crystal	space group	theory	result	expt.
CaSb	P-62m	r2SCAN+rVV10	energy above hull 0.0 meV/atom; cohesive energy 3.60 eV/atom; states at Fermi level 0.19 per eV per atom; unenhanced Sommerfeld coefficient 0.88 mJ/(mol K²); density 4.18 g/cm³; formation energy with spin-orbit coupling -1.091 eV/atom	-
Ca2Ge3Ni4Zn	P-4m2	DFT-r2SCAN	energy above hull 19 meV/atom; cohesive energy 4.08 eV/atom; states at Fermi level 0.58 per eV per atom; unenhanced Sommerfeld coefficient 13.6 mJ/(mol K²); density 6.17 g/cm³	-
aluminum titanate (Al2TiO5)	Pnma	r2SCAN, harmonic, at constant volume	harmonic heat capacity at 298 K by r2SCAN 135.2 J/(mol K)	Al2TiO5 (Cmcm): heat capacity = 136.4 J/(mol K) (298 K)
FePtSn6Sr2	Amm2	PBEsol+DMFT	electronic heat capacity coefficient γ 11.28 mJ/(mol K²)	-
rock-salt calcium oxide (CaO)	Fm-3m	DFT (LDA)	mean linear thermal expansion coefficient at 300 K 10.56 10⁻⁶/K; mean Grüneisen parameter at 300 K 1.550; heat capacity at constant pressure at 300 K 42.22 J/(mol K); entropy at 298.15 K 38.46 J/(mol K)	linear thermal expansion coefficient = 13.8 10⁻⁶/K (cubic, 293 to 1273 K), Grüneisen parameter = 1.19 (lime, 298 K), heat capacity = 42 J/(mol K) (single crystal, 298 K), standard entropy = 38.1 J/(mol K) (cubic, 298 K)
CaRu4B4	P42/n	DFT-r2SCAN	energy above hull 18 meV/atom; cohesive energy 6.19 eV/atom; states at Fermi level 0.81 per eV per atom; unenhanced Sommerfeld coefficient 17.10 mJ/(mol K²); density 7.30 g/cm³	-
Mg2Ni3IrSi4	P-4m2	DFT-r2SCAN	energy above hull 54 meV/atom; cohesive energy 4.81 eV/atom; states at Fermi level 0.31 per eV per atom; unenhanced Sommerfeld coefficient 7.4 mJ/(mol K²); density 6.26 g/cm³; formation energy with spin-orbit coupling -0.488 eV/atom	-
VWS4	Amm2	PBEsol+DMFT	electronic heat capacity coefficient γ 11.292 mJ/(mol K²)	-